DFT results

crystal; symmetry; functional; result
tetragonal CuAu4Al3; I4/mmm, tetragonal; r2SCAN; "energy above hull 68 meV/atom; cohesive energy 3.82 eV/atom; states at Fermi level 0.22 per eV per atom; unenhanced Sommerfeld coefficient 4.08 mJ/(mol K²); density 12.44 g/cm³; formation energy with spin-orbit coupling -0.292 eV/atom"
triclinic Fe3Al2Ge3; P-1, triclinic; r2SCAN; "energy above hull 111 meV/atom; cohesive energy 4.14 eV/atom; states at Fermi level 0.08 per eV per atom; unenhanced Sommerfeld coefficient 1.60 mJ/(mol K²); density 6.78 g/cm³"
tetragonal Y2MgRh4Ga3; P-4m2, tetragonal; r2SCAN; "energy above hull 48 meV/atom; cohesive energy 4.83 eV/atom; states at Fermi level 0.45 per eV per atom; unenhanced Sommerfeld coefficient 10.5 mJ/(mol K²); density 7.59 g/cm³"
orthorhombic Ti6RhIr; Cmmm, orthorhombic; r2SCAN; "energy above hull 49 meV/atom; cohesive energy 5.59 eV/atom; states at Fermi level 0.57 per eV per atom; unenhanced Sommerfeld coefficient 10.72 mJ/(mol K²); density 7.71 g/cm³; formation energy with spin-orbit coupling -0.509 eV/atom"